At the r2SCAN level, NiMoAs (P-62m) shows a volume of the unit cell (Z = 3) of 120.2 Å³.
At the MACE-MPA-0 (machine-learned potential) level, AlAuMn6C2 (P4/mmm) shows a volume of the unit cell of 119.1 Å³ and a number of atoms in the cell of 10.
At the r2SCAN level, cubic perovskite calcium ferrate(IV) shows a volume of the unit cell (Z = 1) of 52.54 Å³.
At the AM05 level, hcp elemental tantalum shows a volume of the unit cell (2 atoms) of 36.06 Å³ and a volume per atom of 18.03 Å³.
According to r2SCAN, La2GeSi (Amm2) has a volume of the unit cell of 211.8 Å³ and a number of atoms in the cell of 8.
According to HSE06+D3, beta-germanium(IV) selenide has a volume of the unit cell (Z = 16) of 1330 Å³.
At the GFN1-xTB (tight binding) level, GeSi3C4 (Pmm2) shows a volume of the unit cell (8 atoms) of 127.3 Å³.
According to r2SCAN, MoTa (P4/nmm) has a volume of the unit cell (4 atoms) of 66.80 Å³ and a volume per atom of 16.70 Å³.
According to r2SCAN, Ti8N5 (P-4m2) has a volume of the unit cell of 150.7 Å³, a number of atoms in the cell of 13 and a volume per atom of 11.59 Å³.
At the PBEsol level, In2B2N3P (Imm2) shows a volume of the unit cell of 201.3 Å³ and a number of formula units Z of 2.
At the r2SCAN level, Hf3Lu4O12 (P-1) shows a volume of the unit cell (19 atoms) of 240.0 Å³.
According to PBEsol, TaVGe (P-62m) has a volume of the unit cell of 135.1 Å³, a number of formula units Z of 3 and a volume per atom of 15.01 Å³.
According to HSE06, Ag2CaSiS3Se (P1) has a volume of the unit cell of 182.3 Å³ and a number of formula units Z of 1.
According to r2SCAN, Tl2In3P3S3 (Pm) has a volume of the unit cell (11 atoms) of 302.0 Å³ and a volume per atom of 27.45 Å³.
According to PBEsol, Rh4Ti (I4/mmm) has a volume of the unit cell of 138.5 Å³ and a number of formula units Z of 2.
According to r2SCAN, LiCsTeBr4Cl2 (C2) has a volume of the unit cell of 664.6 Å³ and a number of formula units Z of 2.
According to PBEsol, nickel cyanamide (NiCN2) (P63/mmc) (remark: not the ground state; doubtful) has a volume of the unit cell of 72.06 Å³ and a number of formula units Z of 2.
At the PET-MAD-S 1.6 (machine-learned potential) level, FrPbBi (Imm2) (remark: doubtful: it relaxed to a cell whose proportions differ from the given one's by over 8%) shows a volume of the unit cell of 532.2 Å³, a number of formula units Z of 4 and a volume per atom of 44.35 Å³.
At the MACE-MPA-0+D3(BJ) (machine-learned potential) level, Cd2Zn2PbGeO8 (Pmm2) shows a volume of the unit cell of 180.3 Å³ and a number of formula units Z of 1.
According to PET-OMat-S (machine-learned potential), Zn2GeSiAs4 (I-42m) has a volume of the unit cell of 366.4 Å³ and a number of formula units Z of 2.
At the SevenNet-0 (machine-learned potential) level, InZr4O2S (P-6m2) shows a volume of the unit cell (8 atoms) of 130.8 Å³ and a volume per atom of 16.35 Å³.
According to r2SCAN, double perovskite OsLa2NaO6 has a volume of the unit cell (Z = 2) of 269.0 Å³.
According to MACE-MPA-0+D3(BJ) (machine-learned potential), PdSrH6 (R-3m) has a volume of the unit cell (hexagonal axes) of 236.8 Å³ and a number of atoms in the cell of 24.
At the PBE level, In4Ga3ScN8 (Pm) shows a volume of the unit cell of 228.1 Å³, a number of formula units Z of 1 and a volume per atom of 14.25 Å³.
According to r²SCAN+U, indium sesquioxide (In2O3) (P-4m2) has a volume of the unit cell of 70.35 Å³ and a number of formula units Z of 1.
At the PBEsol level, MoBa3O6 (R-3) shows a volume of the unit cell (hexagonal axes, 60 atoms) of 1076 Å³.
According to r2SCAN, GaRhRuZr (F-43m) has a volume of the unit cell of 245.8 Å³ and a number of atoms in the cell of 16.
At the rVV10 level, GaGe2SbTe5 (P3m1) shows a volume of the unit cell of 269.5 Å³ and a number of formula units Z of 1.
At the r2SCAN level, InAlSi2O7 (C2) shows a volume of the unit cell (Z = 2) of 234.8 Å³.
At the r2SCAN level, PuTh3Sr4N8 (R-3m) shows a volume of the unit cell (hexagonal axes, Z = 3) of 858.2 Å³.
According to r2SCAN, Ir2Nb5Zr (P-4m2) has a volume of the unit cell of 139.5 Å³ and a number of atoms in the cell of 8.
According to r2SCAN, Ga3Au5Ba2 (P-4m2) has a volume of the unit cell of 233.0 Å³ and a number of atoms in the cell of 10.